Crystal  Symmetry  Functional  Result
EuF8KPd2  I422  HSE06  calculated E_g^dir 1.85 eV
AgAlGeTe4  I-4  HSE06  calculated E_g^dir 1.73 eV; calculated E_g (with SOC) 0.96 eV
CaIn2O6Sn  R3  HSE06  calculated E_g^dir 3.42 eV; calculated E_g (with SOC) 3.35 eV; calculated direct band gap with SOC 3.42 eV
Cl5FTiTl2  I4mm  r2SCAN+rVV10  calculated E_g^dir 2.24 eV; calculated E_g (with SOC) 1.96 eV
AsCdRbTe3  Pmn2_1  HSE06  calculated E_g^dir 2.05 eV
C16H14Cl3N3O  P-1  HSE06  calculated E_g^dir 2.93 eV; calculated E_g (with SOC) 2.91 eV
Ca2CuScO3Se  P4/nmm  HSE06  calculated E_g^dir 2.60 eV; calculated E_g (with SOC) 2.56 eV
Ba8ISb5  I-4  HSE06  calculated E_g^dir 1.50 eV; calculated E_g (with SOC) 1.32 eV; calculated direct band gap with SOC 1.32 eV
Ba3Fe2O21Ta6  C2/c  HSE06  calculated E_g^dir 3.88 eV; calculated E_g (with SOC) 3.71 eV